First-principles data

Calculations on ZnTaVO<sub>6</sub> (P1, triclinic) with PBEsol (remark: doubtful: the cell and its end members may not have kept one structure) yield an energy of mixing ΔE<sub>mix</sub> (reference states: ZnV<sub>2</sub>O<sub>6</sub> and ZnTa<sub>2</sub>O<sub>6</sub>, both in space group C2) of 46.26 meV per atom.